{"compound": "VO(AsO4)", "space_group": "P-1", "method": "derived from HSE06, and from the study of self-trapping (r2SCAN+rVV10, with the carrier's self-interaction removed), with any spin-orbit correction", "computed energy gap, corrected for any spin-orbit coupling, minus the depth of the self-trapped electron state below the CBM [eV]": 2.70}
{"compound": "baddeleyite-type HfO2", "method": "derived from HSE06, and from the study of self-trapping (r2SCAN, with the carrier's self-interaction removed), with any spin-orbit correction", "computed energy gap, corrected for any spin-orbit coupling, minus the depth of the self-trapped electron state below the CBM [eV]": 4.88}